crystal & space group & theory & calculated band gap [eV] \\
\hline
monoclinic Cs$_6$H$_2$Br$_3$Cl & C2/m & HSE06 & 4.4 \\